Pd2CaAsP (I4mm) by DFT (r2SCAN) → shear modulus 40.1 GPa, Young's modulus 107 GPa, Poisson ratio 0.33, density 6.70 g/cm³, hydrostatic bulk modulus 107 GPa, universal anisotropy index 0.35